Simulation summary

1. K2SiO3 [Cmce]: DFT (r2SCAN) E_form -2.54 eV per atom; vs experiment: K2SiO3 (phase not stated): formation enthalpy -365.9 kcal/mol (298 K)
2. Y4CoPt [C2/c]: DFT (r2SCAN) maximum spin moment within an atomic sphere 1.15 μ_B
3. VAsO4F [C2/c]: r2SCAN+U+rVV10 theoretical density 4.10 g/cc, formation energy ΔE_cp relative to the most competing phases 9 meV atom⁻¹
4. SmBi2O4Br [P4/mmm], at 600 K: DFT (r2SCAN) lattice thermal conductivity κ_L 3.2 W m⁻¹ K⁻¹, monoisotopic lattice thermal conductivity 3.2 W m⁻¹ K⁻¹, phonon thermal conductivity κ_ph in grains of size 100 nm 2.6 W m⁻¹ K⁻¹, thermal diffusivity of the lattice 1.4 mm²/s, C_V 2.23 MJ/(m³ K), heat-capacity-weighted relative anharmonic linewidth (% of phonon frequency) 6.5
5. TlGe2Te3 [P-31m], (0001) surface: r2SCAN+rVV10 surface IP 3.85 eV
6. C15H7N5Se [P2_1]: r2SCAN+D4 net spin moment 0.00 μB per atom
7. ZnTiVP3O12 [Cc]: hybrid DFT (HSE06) calculated minimum direct band gap 2.58 eV
8. P21/m Ta2Se3(10-1) on P-3m1 Sm2O2S(0001): r2SCAN+rVV10 shortest interatomic distance across the interface 2.10 Å, interface dipole 1.16 eV
9. SnGaHf4C2 [P-6m2]: DFT (r2SCAN) bulk modulus 150 GPa
10. Li2KSbS4 [I-42m], [110], [001] shear strain component = +1.5%: DFT-PBEsol (remark: without LO-TO splitting) highest phonon wavenumber at q = 0 (without LO–TO splitting) 373 cm^-1
11. CuAgHgI4 [I-4]: hybrid DFT (HSE06) volume per atom 37.1 Å³ per atom
12. InPbLiBr4 [P2_1/m]: r2SCAN+rVV10 bromine 4p occupation number per atom 5.5, occupied Br 4p band center relative to the valence band maximum -2.05 eV
13. Ta2TiSi2 [P4/mbm]: DFT (r2SCAN) lightness (L*) 78, CIELAB red-green coordinate a* 1, b* (CIELAB color) 9, CIELAB chroma C* 9
14. La2Mo2N5 [P4/mmm]: DFT (r2SCAN) Mo–N nearest-neighbor distance 1.90 Å, La–N nearest-neighbor distance 2.65 Å
15. Ir8YLa3 [R3m], V_La⁰, Wyckoff position 3a at (0, 0, 0.5), La-rich limit: DFT (r2SCAN) defect formation energy (no ionic relaxation) 4.25 eV, change in net magnetisation 0.0 μ_B
16. V2Si2O7 [P-1]: r2SCAN+U electron mass in a direction 38° away from the perpendicular to the b–c plane 11 m0